Simulation summary

| crystal | space group | functional | distance to the next valence band of its spin [eV] |
|---|---|---|---|
| RuSiP3O11 | R-3c | r2SCAN meta-GGA | 0.02 |